DFT results

Task: estimate the AM05 result for orthorhombic CdSnO₃ (Cmcm).
Answer: unit cell volume 242.9 Å³ and number of formula units Z 4